First-principles data

| formula | space group | functional | result |
|---|---|---|---|
| InGa5P3Sb3 | P3m1 | r²SCAN | volumetric mass density 5.032 g/cm3; mean nearest-neighbor separation 2.492 angstrom; lattice constant a 4.127 angstrom; c 20.62 angstrom; average distance from the Sb site to its 4 nearest neighbors 2.630 angstrom |
| Ba3Mg2Cu2As4 | P-3m1 | r²SCAN | volumetric mass density 5.170 g/cm3; mean nearest-neighbor separation 2.812 angstrom; lattice constant a 4.405 angstrom; c 16.96 angstrom; average first-shell bond length around the As site 2.621 angstrom |